Formula	Symmetry	System	Functional	Calculated band gap Eg [eV]
C11H9F2N3O2	P2_1	-	HSE	5.14
Rb2SrNpTe4	P2/m	-	HSE	1.07
Cs2CaZnAs2	Ibam	-	HSE	1.62
CaLaCdCu	F-43m	-	r²SCAN	0.00
SrCaRh4Sn4	Cmmm	-	HSE12s	0.00
Si2CSn	Fmm2	+3.6% biaxial strain parallel to (001)	HSE	0.18
CaPtGe2Si	I4mm	-	HSE	0.00
Na2CrF4(010) surface	P2_1/c	slab thickness = 9.4 Å	HSE	3.28
barium zincate	P3_121	-	r²SCANh	3.70
MnMoO3(SeO3)·H2O	P-1	-	HSE	2.65
K2PbP2O7	P-1	-	HSE	5.73
Na4UTe5	I4/m	-	HSE	0.11
Na2ZnSbH	P2_1/m	-	HSE	2.00
HfZrSi2O8	I-4m2	-	r²SCAN+D3(BJ)-ATM	5.36
tantalum borate	I4_1/amd	-	HSE	5.25
Sc6C2O2N	C2/m	-	r²SCAN	0.00
Ba2GaSi	P2_1/m	-	r²SCAN	0.00
BaAuGa2Sn	I4mm	-	r²SCAN	0.00
chalcopyrite ZnGeSb2	I-42d	-	r²SCANh	0.60
Mn5Al8	I-43m	-	r²SCAN	0.00
In2B4PSb5	P3m1	-	r²SCAN	0.00
BaAg2SiSe3S	Cm	-	G0W0 with spin-orbit coupling	1.62
Cs3PuO4(OH)2·3H2O	C2/c	-	r²SCAN	2.37
FeGe2F6	P-1	-3% biaxial strain parallel to (001)	PBEsol+DMFT	3.06